Calculated properties

crystal, symmetry, method, elastic stiffness constant C11 [GPa], elastic stiffness constant C12 [GPa], elastic stiffness constant C13 [GPa], elastic stiffness constant C22 [GPa], elastic stiffness constant C23 [GPa], elastic stiffness constant C33 [GPa]
KZrVF7, Pnna, r2SCAN+U, 136, 1.6, 47.4, 98.1, -5.3, 73.5